First-principles data

compound	space group	theory	result
Li₂O₃₉V₁₈	C2/m	r²SCAN+U	distance to the convex hull 29 meV per atom; N(E_F) 0.10 per eV per atom; unenhanced Sommerfeld coefficient γ 13.6 mJ/(mol K²); crystal density 3.87 g/cm3
CaGe₃Mn	P6₃/mmc	r2SCAN	distance to the convex hull 85 meV per atom; atomization energy per atom 3.73 eV per atom; N(E_F) 0.23 per eV per atom; unenhanced Sommerfeld coefficient γ 2.75 mJ/(mol K²); crystal density 5.59 g/cm3